Simulation summary

1. SnPb3Se2Te2 (space group #99): r2SCAN meta-GGA conventional cell volume 256.9 Å³, number of formula units Z 1
2. Bi2Se2Te (space group #71): rev-vdW-DF2 cell volume V (10 atoms) 335.3 Å³